First-principles data

crystal	symmetry	method	result
tetragonal SrAcAlTiO6	P4/nmm, no. 129	r2SCAN meta-GGA	volume of the unit cell (Z = 2) 233.8 Å³
hexagonal La2YMg6	P6/mmm, no. 191	r2SCAN meta-GGA	volume of the unit cell 249.8 Å³; number of atoms in the cell 9
cubic NbRh7	Fm-3m, no. 225	TM	volume of the conventional unit cell (Z = 4) 451.1 Å³
TlBiS2	R-3m	r²SCAN+rVV10	cell volume (hexagonal axes, Z = 3) 321.0 Å³
orthorhombic Ge2SbVO6	Amm2, no. 38	PET-OMat-S (machine-learned potential)	unit cell volume (20 atoms) 339.7 Å³
trigonal Mo2S3Te	P3m1, no. 156	r²SCAN+rVV10	unit cell volume 118.3 Å³; number of formula units Z 1
TiNbPt14	P-1	DFT (PBEsol)	volume of the unit cell 241.1 Å³; number of formula units Z 1
rutile SnO2	P42/mnm	PET-OMat-S (machine-learned potential)	unit-cell volume (Z = 2) 75.76 Å³; volume per atom 12.63 Å³